Compound  Symmetry  Method  Curie–Weiss temperature excluding 4f moments [K]
monoclinic Sr2ErRuO6  P21/c  r²SCAN  -216